According to r²SCAN, AgCo$_3$GeO$_8$ (R-3m) has a mean atomic volume of 12.0 Å³/atom. At the r²SCAN level, Pd$_{12}$SnBi$_3$ (P4/mmm) shows a mean atomic volume of 16.9 Å³/atom. According to r2SCAN+rVV10, ordered Mg$_{0.5}$Cd$_{0.5}$Te (Cm) has a mean atomic volume of 34.0 Å³/atom. According to r2SCAN+rVV10, MoSiP2S (P3m1) has a mean atomic volume of 18.3 Å³/atom.